WC run on HfZrSe₄ [Pc] finished: cell volume V = 268.3 Å³, number of formula units Z = 2
rev-vdW-DF2 run on PbSi5C5Sn [P3m1] finished: cell volume V (Z = 1) = 163.4 Å³
DFT (r2SCAN) run on Mn2Ti3GaS8 [R-3m] (remark: not the ground state; doubtful) finished: cell volume V (hexagonal axes, 42 atoms) = 812.5 Å³
PET-MAD-S 1.6 (machine-learned potential) run on ScGa₂AlS₆ [R3] finished: cell volume V (hexagonal axes, 30 atoms) = 561.2 Å³
DFT (PBEsol) run on MnFe₂In₃ [Cmmm] finished: cell volume V = 192.1 Å³, number of formula units Z = 2
PET-MAD-S 1.6 (machine-learned potential) run on Sn₄Cu₃Au [P3̄m1] finished: cell volume V = 157.7 Å³, number of atoms in the cell = 8
DFT (PBEsol) run on DyCu₂Pb [Fm3̄m] finished: cell volume V (16 atoms) = 293.1 Å³, volume per atom = 18.32 Å³
r2SCAN+rVV10 run on Y₈SnAs₃Te₄ [R3̄m] finished: cell volume V (hexagonal axes, Z = 3) = 1316 Å³
DFT (PBE) run on W₃BP₂ [Amm2] finished: cell volume V (24 atoms) = 318.2 Å³
GAM run on ScPO4 [Cmcm] finished: cell volume V = 293.6 Å³, number of atoms in the cell = 24
DFT (PBE) run on Y₂Ni₅Cu₅ [Pmmm] finished: cell volume V = 170.4 Å³, number of atoms in the cell = 12, volume per atom = 14.20 Å³
DFT (r2SCAN) run on Sc₂MnFe₅B₂ [P4/mbm] finished: cell volume V (Z = 2) = 239.4 Å³, volume per atom = 11.97 Å³
DFT (PBEsol) run on ScNiGa [Imma] finished: cell volume V = 177.2 Å³, number of atoms in the cell = 12
PBE0 run on t-ZrO₂ finished: cell volume V = 67.02 Å³, number of atoms in the cell = 6
PET-MAD-S 1.6 (machine-learned potential) run on LiCaSb [P4/nmm] finished: cell volume V (6 atoms) = 150.5 Å³, volume per atom = 25.08 Å³
HISS+SOC run on ordered AlAs₀.₈Sb₀.₂ [R3m] finished: cell volume V (hexagonal axes, 30 atoms) = 715.7 Å³, volume per atom = 23.86 Å³